Simulation summary

| compound | symmetry | theory | density of states at the Fermi energy [per eV per atom] |
|---|---|---|---|
| LuRu | No. 221 | r2SCAN meta-GGA | 0.79 |
| FeCoRh2 | P4/mmm | r2SCAN meta-GGA | 0.57 |
| In$_{9}$Ga$_{2}$Sn | No. 123 | r2SCAN meta-GGA | 0.43 |
| Er$_{2}$Cr$_{2}$C$_{3}$ | No. 12 | r2SCAN meta-GGA | 0.37 |
| LaRh3Sb | Cmcm | r2SCAN meta-GGA | 0.61 |
| BaMgIn2 | R-3m | r2SCAN meta-GGA | 0.51 |
| Hf2Pd4Au3 | C2/m | r2SCAN meta-GGA | 0.40 |
| Gd$_{3}$Co$_{2}$Ge$_{4}$ | No. 12 | r2SCAN meta-GGA | 0.38 |
| RhPd$_{2}$Sn$_{4}$ | No. 166 | r2SCAN meta-GGA | 0.34 |
| Mg$_{6}$RhPd$_{2}$ | No. 164 | r2SCAN meta-GGA | 0.41 |
| MgNiPt$_{4}$Ga$_{2}$ | No. 123 | r2SCAN meta-GGA | 0.21 |
| Fe3GaSn2 | P6/mmm | r2SCAN meta-GGA | 0.31 |
| Fe$_{2}$Pt$_{9}$In | No. 123 | r2SCAN meta-GGA | 0.68 |
| Cu3Ni4NbO12 | Im-3 | r2SCAN+U | 0.20 |
| LaCeSi$_{3}$ | No. 63 | r2SCAN meta-GGA | 0.53 |
| Sc$_{3}$RhGa$_{3}$Si$_{2}$ | No. 189 | r2SCAN meta-GGA | 0.27 |